At the DFT-r2SCAN level, a (210)-oriented orthorhombic SrKPO4 surface (space group No. 62) (outermost layer O, subsurface O) shows an energy of occupied surface states above the valence band maximum of 0.33 eV, a surface LUMO depth below the bulk conduction band minimum of 0.97 eV and an isotropic part of the surface stress tensor (positive for tension) of 0.3 N/m.
According to r2SCAN+U, a (101)-oriented orthorhombic BaMnO4B surface (space group No. 62) (outermost layer O (out of BaO3), subsurface B, Ba, BaO2 (out of BaO3) and O) has an energy of occupied surface states above the valence band maximum of 0.31 eV and an isotropic part of the surface stress tensor (positive for tension) of 0.9 N/m.
According to r2SCAN+rVV10, a (011)-oriented orthorhombic CuDyBaTe3 surface (space group No. 63) (outermost layer Cu, subsurface Te) (remark: 4f levels left out) has an energy of occupied surface states above the valence band maximum of 0.21 eV and an isotropic part of the surface stress tensor (positive for tension) of 0.8 N/m.
According to r2SCAN+rVV10, a (10-4)-oriented monoclinic GaBa2LiS4 surface (space group No. 11) (outermost layer a half layer of GaBa2LiS4, subsurface GaBa2LiS4) has an energy of occupied surface states above the valence band maximum of 0.15 eV and an isotropic part of the surface stress tensor (positive for tension) of 0.2 N/m.
According to r2SCAN+rVV10, a (100)-oriented monoclinic GaCs6Sb3 surface (space group No. 11) (outermost layer Cs, subsurface Cs and Cs) has an energy of occupied surface states above the valence band maximum of 0.14 eV, a surface LUMO depth below the bulk conduction band minimum of 0.41 eV and an isotropic part of the surface stress tensor (positive for tension) of 0.4 N/m.
At the DFT-r2SCAN level, the (110) surface of Ca3Zr2O7 (space group Cmcm) (ending in Ca over ZrO4) shows an energy of occupied surface states above the valence band maximum of 0.41 eV, a surface LUMO depth below the bulk conduction band minimum of 0.43 eV and an isotropic part of the surface stress tensor (positive for tension) of 0.3 N/m.
According to DFT-r2SCAN, the (001) surface of pekovite (SrSi2B2O8) (outermost layer 2 O, subsurface SrB2O) has an energy of occupied surface states above the valence band maximum of 0.79 eV, a surface LUMO depth below the bulk conduction band minimum of 0.15 eV and an isotropic part of the surface stress tensor (positive for tension) of -0.2 N/m.
At the r2SCAN+U level, the (010) surface of Cr2SiO4 (space group Fddd) (ending in CrO2 over Si) shows an energy of occupied surface states above the valence band maximum of 0.59 eV, a surface LUMO depth below the bulk conduction band minimum of 0.36 eV and an isotropic part of the surface stress tensor (positive for tension) of -0.2 N/m.
According to DFT-r2SCAN, a (100)-oriented orthorhombic Ta2ZnO6 surface (space group No. 44) (outermost layer 2 O, subsurface ZnTa2O2) has an energy of occupied surface states above the valence band maximum of 0.18 eV and an isotropic part of the surface stress tensor (positive for tension) of 1.2 N/m.
According to r2SCAN+rVV10, a (010)-oriented olivine-type SnCa2S4 surface (outermost layer a half layer of Ca, subsurface S) has an energy of occupied surface states above the valence band maximum of 0.25 eV and an isotropic part of the surface stress tensor (positive for tension) of 0.6 N/m.
According to DFT-r2SCAN, the (101) surface of SrCuSeF (space group P4/nmm) (ending in Sr over CuF) has an energy of occupied surface states above the valence band maximum of 0.13 eV, a surface LUMO depth below the bulk conduction band minimum of 0.40 eV and an isotropic part of the surface stress tensor (positive for tension) of 0.0 N/m.
At the DFT-r2SCAN level, a (100)-oriented monoclinic InRbP2O7 surface (space group No. 14) (outermost layer O, subsurface O and PO) shows an energy of occupied surface states above the valence band maximum of 0.81 eV, a surface LUMO depth below the bulk conduction band minimum of 0.35 eV and an isotropic part of the surface stress tensor (positive for tension) of 1.0 N/m.